tetragonal LiAgInF₆ in P4₂nm, no. 102 was studied in DFT-r2SCAN, where its net spin moment equals 0.0 μB per atom.

cubic Ni₂SiO₄ in Fd3̄m, no. 227 (-1.5% uniaxial strain along [111], other dimensions held) was studied in r2SCANh, where its net spin moment equals 0.6 μB per atom.

Within DFT-PBEsol, SrCaGe3 in Pnma is found to have a net spin moment of 0.0 μB per atom.

filled skutterudite UFe₄P₁₂ was studied in DFT-r2SCAN, where its net spin moment equals 0.1 μB per atom. Measurements on it find a saturation moment per atom of 0.112 μB (filled skutterudite, single crystal, 1.9 K, magnetisation reached at 3 T).

Within DFT-r2SCAN, tetragonal LiBaB₈ in P4/nmm, no. 129 is found to have a net spin moment of 0.0 μB per atom.

Mn3Be in Fm-3m was studied in DFT-r2SCAN, where its net spin moment equals 1.0 μB per atom.

orthorhombic Co₂In₂Ga in Immm, no. 71 was studied in DFT-r2SCAN, where its net spin moment equals 0.4 μB per atom.

Within r2SCAN+rVV10, trigonal Cd₃Nb₆O₁₁ in P3̄m1, no. 164 is found to have a net spin moment of 0.0 μB per atom.